Simulation summary

r2SCAN+rVV10 with HSE06 band edges run on TaI2Cl2 (No. 71), O(Cl) finished: full width at half maximum of the emission band at 300 K for hole capture at charge -1 = 0.34 eV
r2SCAN+rVV10 with HSE06 band edges run on MgInAlTe4 (magnesium indium aluminum telluride) (No. 82), Zn(In) (remark: further charges may be stable) finished: emission FWHM at 300 K for electron capture in charge state 0 = 0.39 eV